HfSnO4 in Pmma
functional: r2SCAN+D3(BJ)-ATM
unit cell volume: 243.0 Å³
number of atoms in the cell: 12

Zr2Ta in C2/m
functional: r²SCAN
unit-cell volume: 259.0 Å³
number of atoms in the cell: 12

C10H6S2 in P-1
functional: rVV10
cell volume V (Z = 2): 399.8 Å³

AgCd in P-6m2
functional: revPBE
conventional cell volume (Z = 1): 40.23 Å³
volume per atom: 20.12 Å³

TaO2I in Cmcm
functional: r2SCAN+D3(BJ)
unit cell volume (Z = 4): 306.0 Å³

BaSr4Ca in Amm2
functional: GGA-PBEsol
cell volume V: 613.0 Å³
number of formula units Z: 2

Sn7Si5 in Cm
functional: AM05
unit cell volume: 682.8 Å³
number of formula units Z: 2

LuAuSe2 in R-3m
functional: r2SCAN+rVV10
unit-cell volume (hexagonal axes): 338.8 Å³
number of formula units Z: 3
volume per atom: 28.23 Å³

W6Pb2GeP3 in Cmm2
functional: PET-OMAD-S (machine-learned potential)
unit cell volume (24 atoms): 401.1 Å³

K2PdF3Br in Amm2
functional: OFR2
unit cell volume (14 atoms): 272.8 Å³

Ca2ScO3 in Immm
functional: r²SCAN
unit cell volume: 151.6 Å³
number of atoms in the cell: 12
volume per atom: 12.63 Å³

Ta5Nb in P4/mmm
functional: HSE12+SOC
volume of the conventional unit cell: 108.6 Å³
number of formula units Z: 1